HSEsol run on WO3 (space group Pbcn), -3% biaxial strain in the (001) plane (remark: doubtful) finished: average electron effective mass = 0.39 m_e; vs experiment: unstrained WO3 (P21/c): electron mass 0.9 m_e (298 K, approximate value)
r2SCAN+U run on Fe₃SnV₂(PO₄)₆ (space group P1) finished: spin polarization of the current = 100 %